Within r2SCAN+rVV10, amorphous Ge31Ga11Se58 (remark: a learned potential made the glass) is found to have an average Born effective charge of Ga of 2.43 e, an average Born effective charge of Ge of 2.30 e and an average Born effective charge of Se of -1.69 e.
Within r2SCAN+rVV10, a-Se0.72Ge0.2In0.08 (remark: a learned potential made the glass) is found to have an average Born effective charge of Ge of 2.43 e, an average Born effective charge of In of 2.77 e and an average Born effective charge of Se of -0.98 e.
Within r2SCAN+rVV10, amorphous As40Ge20Se40 (remark: a learned potential made the glass) is found to have an average Born effective charge of As of 0.31 e, an average Born effective charge of Ge of 2.21 e and an average Born effective charge of Se of -1.42 e.
a-Ta0.67Bi0.17Si0.16O2.25 was studied in r2SCAN+rVV10 (remark: a learned potential made the glass), where its average Born effective charge of Bi equals 4.16 e, its average Born effective charge of O equals -2.40 e, its average Born effective charge of Si equals 4.00 e and its average Born effective charge of Ta equals 6.08 e.
Within r2SCAN+rVV10, amorphous silicon lanthanum aluminum oxynitride (Si0.61La0.34Al0.05O1.335N0.313) (remark: a learned potential made the glass) is found to have an average Born effective charge of Al of 2.76 e, an average Born effective charge of La of 4.01 e, an average Born effective charge of N of -2.37 e, an average Born effective charge of O of -2.03 e and an average Born effective charge of Si of 3.19 e.
amorphous silicon boron oxynitride (Si0.9B0.1O1.418N0.355) was studied in r2SCAN+rVV10 (remark: a learned potential made the glass), where its average Born effective charge of B equals 2.05 e, its average Born effective charge of N equals -1.92 e, its average Born effective charge of O equals -1.65 e and its average Born effective charge of Si equals 3.14 e.
Within r2SCAN+rVV10, a-Se0.78As0.11Ge0.11 (remark: a learned potential made the glass) is found to have an average Born effective charge of As of 1.64 e, an average Born effective charge of Ge of 2.39 e and an average Born effective charge of Se of -0.57 e.
amorphous Ga29Ge13Se58 was studied in r2SCAN+rVV10 (remark: a learned potential made the glass), where its average Born effective charge of Ga equals 2.51 e, its average Born effective charge of Ge equals 2.31 e and its average Born effective charge of Se equals -1.76 e.
Within r2SCAN+rVV10, a-Zr0.76Ba0.17Ti0.07Ox (remark: a learned potential made the glass) is found to have an average Born effective charge of Ba of 2.88 e, an average Born effective charge of O of -2.53 e, an average Born effective charge of Ti of 4.45 e and an average Born effective charge of Zr of 5.02 e.